Simulation summary

LiF in Fm-3m was studied in DFT (PBE), where its unit cell volume equals 67.02 Å³, its number of atoms in the cell equals 8 and its volume per atom equals 8.377 Å³.

Within DFT (PBEsol), tetragonal ZnHgAl in P4/nmm, No. 129 is found to have a unit cell volume (6 atoms) of 109.7 Å³.

Within r2SCAN meta-GGA, brownmillerite-type Sr2In2O5 is found to have a unit cell volume of 564.8 Å³, a number of atoms in the cell of 36 and a volume per atom of 15.69 Å³.

Within SevenNet-l3i5 (machine-learned potential), orthorhombic NbTa2Ru3 in Cmmm, No. 65 is found to have a unit cell volume of 193.6 Å³ and a number of formula units Z of 2.

Within r2SCAN meta-GGA, HfZrGe2O8 in Pm is found to have a unit cell volume of 136.3 Å³ and a number of formula units Z of 1.

tetragonal nickel germanide in I41/amd, No. 141 was studied in PET-MAD-S 1.6 (machine-learned potential), where its unit cell volume equals 100.5 Å³ and its number of formula units Z equals 4.

hexagonal Hf4C3Sb in P63/mmc, No. 194 was studied in r2SCAN meta-GGA, where its unit cell volume (Z = 2) equals 237.3 Å³ and its volume per atom equals 14.83 Å³.

Within r2SCAN+SOC, Pb5SeTe4 in R-3m is found to have a unit cell volume (hexagonal axes) of 1007 Å³ and a number of atoms in the cell of 30.

Within r2SCAN+rVV10, trigonal LiAsTeO6 in P312, No. 149 is found to have a unit cell volume of 98.46 Å³, a number of formula units Z of 1 and a volume per atom of 10.94 Å³.

Within r2SCAN meta-GGA, rhombohedral aluminum monotelluride in R3m, No. 160 is found to have a unit cell volume (hexagonal axes, 12 atoms) of 392.5 Å³.

Within DFT (PBEsol), tetragonal lead zirconate in P4mm, No. 99 is found to have a unit cell volume (Z = 1) of 72.11 Å³.

Within MACE-MPA-0 (machine-learned potential), LaAl2BO6 in R32 is found to have a unit cell volume (hexagonal axes) of 309.7 Å³ and a number of formula units Z of 3.